r²SCAN run on MnNi2Rh5 intermetallic (I4/mmm) finished: energy above hull = 33 meV/atom, cohesive energy = 5.06 eV/atom, states at Fermi level = 0.95 per eV per atom, unenhanced Sommerfeld coefficient = 18.00 mJ/(mol K²), density = 10.95 g/cm³
r²SCAN run on titanium molybdenum germanide (TiMoGe4) (Cmmm) finished: energy above hull = 123 meV/atom, cohesive energy = 4.48 eV/atom, states at Fermi level = 0.38 per eV per atom, unenhanced Sommerfeld coefficient = 5.34 mJ/(mol K²), density = 7.79 g/cm³
r²SCAN run on tantalum sulfide (Ta2S) (Pbcm) finished: isochoric heat capacity (50 K) = 19.5 J/(mol K), isochoric heat capacity (100 K) = 42.9 J/(mol K), isochoric heat capacity (200 K) = 62.4 J/(mol K), isochoric heat capacity (298 K) = 68.7 J/(mol K), isochoric heat capacity (600 K) = 73.2 J/(mol K), isochoric heat capacity (1000 K) = 74.1 J/(mol K)
a learned potential, harmonic, on a structure that the potential relaxed and DFT didn't run on SbTeSe4 (P2/m) finished: ratio of the lowest phonon gap's upper edge to its lower (1 if there is no gap) by a learned potential = 1, zero-point energy by a learned potential = 20.6 meV per atom, vibrational entropy at 298 K by a learned potential = 263.4 J/(mol K)
PBEsol+DMFT run on tantalum hafnium niobium carbide (Ta2HfNbC2) (P-1) finished: electronic heat capacity coefficient γ = 5.484 mJ/(mol K²)
PBEsol+DMFT run on MoPt3 intermetallic (P63/mmc) finished: electronic heat capacity coefficient γ = 8.164 mJ/(mol K²)
PBEsol+DMFT run on vanadium tungsten selenide (VW3Se8) (Pmm2), -1.5% biaxial (010) strain at constant perpendicular cell length finished: electronic heat capacity coefficient γ = 8.18 mJ/(mol K²)
r²SCAN run on CaLaNi4In2 intermetallic (Pmm2) finished: energy above hull = 33 meV/atom, cohesive energy = 4.03 eV/atom, states at Fermi level = 0.71 per eV per atom, unenhanced Sommerfeld coefficient = 13.44 mJ/(mol K²), density = 7.16 g/cm³
a learned potential, harmonic, on a structure that the potential relaxed and DFT didn't run on calcium magnesium fluoride (CaMgF4) (P21/c) finished: ratio of the lowest phonon gap's upper edge to its lower (1 if there is no gap) by a learned potential = 1, zero-point energy by a learned potential = 54.8 meV per atom, vibrational entropy at 298 K by a learned potential = 127.8 J/(mol K)
r²SCAN run on HfNiGe (F-43m) finished: vibrational entropy (50 K) = 6.3 J/(mol K), vibrational entropy (100 K) = 26.4 J/(mol K), vibrational entropy (200 K) = 64.5 J/(mol K), vibrational entropy (298 K) = 91.5 J/(mol K), vibrational entropy (600 K) = 141.9 J/(mol K), vibrational entropy (1000 K) = 179.7 J/(mol K)
GGA-PBEsol run on LaSeF (P-6m2) finished: entropy at 298.15 K = 99.63 J/(mol K)
r²SCAN run on TaNb intermetallic (Pm-3m) finished: energy above hull = 11 meV/atom, cohesive energy = 7.19 eV/atom, states at Fermi level = 1.33 per eV per atom, unenhanced Sommerfeld coefficient = 6.24 mJ/(mol K²), density = 12.6 g/cm³, formation energy with spin-orbit coupling = 0.002 eV/atom [measured: Nb0.5Ta0.5 (alloy, Im-3m): Sommerfeld coefficient 6.53 mJ/(mol K²)]
r²SCAN run on lanthanum platinum oxide (La2PtO4) (I4/mmm) finished: energy above hull = 78 meV/atom, cohesive energy = 6.33 eV/atom, states at Fermi level = 0.21 per eV per atom, unenhanced Sommerfeld coefficient = 3.50 mJ/(mol K²), density = 8.50 g/cm³, formation energy with spin-orbit coupling = -2.774 eV/atom
r²SCAN run on MgMoNi14 intermetallic (P4/mmm) finished: energy above hull = 39 meV/atom, cohesive energy = 4.54 eV/atom, states at Fermi level = 0.94 per eV per atom, unenhanced Sommerfeld coefficient = 35.7 mJ/(mol K²), density = 8.84 g/cm³
r²SCAN run on Zn4Ga3 (Immm) finished: energy above hull = 90 meV/atom, cohesive energy = 1.97 eV/atom, states at Fermi level = 0.31 per eV per atom, unenhanced Sommerfeld coefficient = 5.11 mJ/(mol K²), density = 7.15 g/cm³
r²SCAN run on ullmannite-type IrSbSe (P213) finished: vibrational entropy (50 K) = 7.2 J/(mol K), vibrational entropy (100 K) = 29.1 J/(mol K), vibrational entropy (200 K) = 68.7 J/(mol K), vibrational entropy (298 K) = 95.7 J/(mol K), vibrational entropy (600 K) = 146.4 J/(mol K), vibrational entropy (1000 K) = 184.2 J/(mol K)